Simulation summary

Crystal	Symmetry	System	Theory	Result
tetragonal Ba2Pt4Ga3Bi	P-4m2, No. 115	-	DFT-r2SCAN	E_hull 89 meV per atom; E_coh per atom 4.57 eV per atom; N(E_F) 0.40 per eV per atom; bare Sommerfeld coefficient 9.5 mJ/(mol K²); ρ_calc 10.99 g/cc; spin-orbit-corrected formation energy per atom -0.762 eV per atom
MoRh3Zn2	P4/mmm	-	PBEsol+DMFT	electronic heat capacity coefficient 10.188 mJ/(mol K²)
tetragonal Ni5GeSb	P4/mmm, No. 123	-	DFT-r2SCAN	E_hull 63 meV per atom; E_coh per atom 4.39 eV per atom; N(E_F) 0.48 per eV per atom; bare Sommerfeld coefficient 7.84 mJ/(mol K²); ρ_calc 9.06 g/cc; spin-orbit-corrected formation energy per atom -0.147 eV per atom
NiPd3Sb2	Ibam	-	DFT-r2SCAN	E_hull 64 meV per atom; E_coh per atom 3.99 eV per atom; N(E_F) 0.66 per eV per atom; bare Sommerfeld coefficient 9.36 mJ/(mol K²); ρ_calc 9.98 g/cc; spin-orbit-corrected formation energy per atom -0.312 eV per atom
monoclinic Sc2RhSi3	Cm, No. 8	-	DFT-r2SCAN	E_hull 95 meV per atom; E_coh per atom 5.41 eV per atom; N(E_F) 0.57 per eV per atom; bare Sommerfeld coefficient 8.04 mJ/(mol K²); ρ_calc 4.77 g/cc
tetragonal Y3RuZn2	P4/mmm, No. 123	-	DFT-r2SCAN	E_hull 6 meV per atom; E_coh per atom 3.99 eV per atom; N(E_F) 0.71 per eV per atom; bare Sommerfeld coefficient 10.02 mJ/(mol K²); ρ_calc 6.38 g/cc
orthorhombic CoSnSb	Pmn2_1, No. 31	-	DFT-r2SCAN	E_hull 100 meV per atom; E_coh per atom 3.47 eV per atom; N(E_F) 0.46 per eV per atom; bare Sommerfeld coefficient 3.21 mJ/(mol K²); ρ_calc 8.23 g/cc; spin-orbit-corrected formation energy per atom 0.038 eV per atom
trigonal K2MgCoH6	P-3m1, No. 164	pressure: 7.5 GPa	PBEsol+DMFT	electronic heat capacity coefficient 9.47 mJ/(mol K²)